{"formula": "orthorhombic Y2Ti3O9", "sg": "#62", "xc": "DD-r2SCANH with spin-orbit coupling", "excess of the smallest direct bandgap over the fundamental bandgap at the DD-r2SCANH level [eV]": 0.03}
{"formula": "cubic Ac2Sn2O7", "sg": "#227", "xc": "DD-r2SCANH with spin-orbit coupling", "excess of the smallest direct bandgap over the fundamental bandgap at the DD-r2SCANH level [eV]": 0.00}
{"formula": "beta-Sr2SiO4", "sg": "#14", "xc": "DD-r2SCANH with spin-orbit coupling", "excess of the smallest direct bandgap over the fundamental bandgap at the DD-r2SCANH level [eV]": 0.04}
{"formula": "CuCdAlTe3", "sg": "Cm", "xc": "DD-r2SCANH with spin-orbit coupling", "excess of the smallest direct bandgap over the fundamental bandgap at the DD-r2SCANH level [eV]": 0.00}